r2SCAN+U predicts that Mo₂Gd₂O₇ (space group I4₁/a, #88) has a unit-cell volume of 559.2 Å³ and a number of formula units Z of 4.
DFT-r2SCAN predicts that Cu₂SiO₃ (space group P3̄, #147) has a unit-cell volume (36 atoms) of 718.6 Å³.
optB88-vdW gives SnTi₃H (space group Pm3̄m, #221) a unit-cell volume (Z = 1) of 73.21 Å³.
PET-MAD-S 1.6 (machine-learned potential) gives KAg2PCl6 (space group R3) a unit-cell volume (hexagonal axes, 30 atoms) of 839.9 Å³ and a volume per atom of 28.00 Å³.